Computed values

Al4 Au2 Ga1 La1 [P4/nmm, No. 129]
functional: r²SCAN
energy above hull (E$_{hull}$): 0.0 meV/atom
atomization energy per atom: 4.17 eV per atom
Fermi-level density of states: 0.24 per eV per atom
band value of the electronic specific heat coefficient: 4.48 mJ/(mol K²)
mass per unit volume: 7.52 g/cm3
formation energy E$_{f}$ calculated with spin–orbit coupling (SOC): -0.697 eV per atom

Hf3 Li1 Re2 [P-3m1, No. 164]
functional: r2SCAN, harmonic
upper bound over lower bound of the lowest forbidden phonon frequency range (DFT-r2SCAN, 1 if there is none): 2.35
ZPVE (r²SCAN): 31.6 meV/atom
S$_{vib}$(298 K, r2SCAN): 210.6 J/(mol K)

B4 Mg1 N2 Sc2 Ti1 [R-3m, No. 166]
functional: a learned potential, harmonic, on a structure that the potential relaxed and DFT didn't
ω$_{upper}$/ω$_{lower}$ of the lowest phonon gap (MLIP, 1 if none): 1
MLIP zero-point energy E$_{ZPE}$: 87.5 meV/atom
MLIP vibrational entropy S$_{vib}$ at 298 K: 118 J/(mol K)

Ag2 Mg1 Mn1 O4 [P2/m, No. 10]
functional: r2SCAN+U
vibrational entropy at 50 K: 13.6 J/(mol K)
vibrational entropy at 100 K: 43.2 J/(mol K)
vibrational entropy at 200 K: 105.6 J/(mol K)
vibrational entropy at 298 K: 160.8 J/(mol K)
vibrational entropy at 600 K: 280.8 J/(mol K)
vibrational entropy at 1000 K: 378.4 J/(mol K)

Cu2 O4 Se1 [P2$_{1}$3, No. 198]
functional: r²SCAN
vibrational entropy at 50 K: 14.0 J/(mol K)
vibrational entropy at 100 K: 45.5 J/(mol K)
vibrational entropy at 200 K: 105.7 J/(mol K)
vibrational entropy at 298 K: 155.4 J/(mol K)
vibrational entropy at 600 K: 261.1 J/(mol K)
vibrational entropy at 1000 K: 345.8 J/(mol K)

Ag1 Bi2 Pd5 [I4/mmm, No. 139]
functional: r²SCAN
energy above hull (E$_{hull}$): 79 meV/atom
atomization energy per atom: 3.64 eV per atom
Fermi-level density of states: 0.38 per eV per atom
band value of the electronic specific heat coefficient: 7.20 mJ/(mol K²)
mass per unit volume: 12.15 g/cm3
formation energy E$_{f}$ calculated with spin–orbit coupling (SOC): -0.099 eV per atom

WC-type NbN, at 5 GPa
functional: r²SCAN
absolute entropy at 298.15 K: 27.42 J/(mol K)
measured: NbN (phase not stated) at ambient pressure: standard entropy = 8.25 cal/(mol K) (298 K)

Ba5 S6 Sr1 [C2/m, No. 12]
functional: r2SCAN+rVV10
Cv (T = 50 K): 113 J/(mol K)
Cv (T = 100 K): 215 J/(mol K)
Cv (T = 200 K): 274 J/(mol K)
Cv (T = 298 K): 287 J/(mol K)
Cv (T = 600 K): 296 J/(mol K)
Cv (T = 1000 K): 298 J/(mol K)

In6 S2 Se3 [R-3m, No. 166]
functional: r2SCAN+rVV10
energy above hull (E$_{hull}$): 82 meV/atom
atomization energy per atom: 3.27 eV per atom
Fermi-level density of states: 0.19 per eV per atom
band value of the electronic specific heat coefficient: 5.1 mJ/(mol K²)
mass per unit volume: 5.94 g/cm3

Al1 Fe1 Rh2 [P4/mmm, No. 123]
functional: r²SCAN
energy above hull (E$_{hull}$): 20 meV/atom
atomization energy per atom: 5.49 eV per atom
Fermi-level density of states: 0.38 per eV per atom
band value of the electronic specific heat coefficient: 3.60 mJ/(mol K²)
mass per unit volume: 9.01 g/cm3

Cu$_{6}$Sn$_{5}$ phase
functional: r²SCAN
(V$_{compound}$ − V$_{elements}$)/V$_{elements}$: -5.93 %
formation enthalpy: -40.8 kJ/mol
ΔE vs. competing phases: 9.1 kJ/mol

Cd1 Cl2 F2 Rb2 [I4/mmm, No. 139]
functional: r2SCAN+rVV10
vibrational entropy at 50 K: 36.4 J/(mol K)
vibrational entropy at 100 K: 103.6 J/(mol K)
vibrational entropy at 200 K: 201.6 J/(mol K)
vibrational entropy at 298 K: 266.0 J/(mol K)
vibrational entropy at 600 K: 385.0 J/(mol K)
vibrational entropy at 1000 K: 473.2 J/(mol K)

Nb1 W1 [Fd-3m, No. 227]
functional: PBEsol+DMFT
coefficient of the T-linear term in the electronic heat capacity: 2.954 mJ/(mol K²)

Cu1 Rh1 Ti1 Zn1 [F-43m, No. 216]
functional: r²SCAN
energy above hull (E$_{hull}$): 93 meV/atom
atomization energy per atom: 4.30 eV per atom
Fermi-level density of states: 0.82 per eV per atom
band value of the electronic specific heat coefficient: 7.72 mJ/(mol K²)
mass per unit volume: 8.51 g/cm3

Ag1 Al5 Ti1 [P4/mmm, No. 123]
functional: PBEsol+DMFT
coefficient of the T-linear term in the electronic heat capacity: 7.063 mJ/(mol K²)

Ti2MnCo9 [R3m]
functional: r²SCAN
energy above hull (E$_{hull}$): 152 meV/atom
atomization energy per atom: 4.64 eV per atom
Fermi-level density of states: 0.64 per eV per atom
band value of the electronic specific heat coefficient: 18.0 mJ/(mol K²)
mass per unit volume: 8.06 g/cm3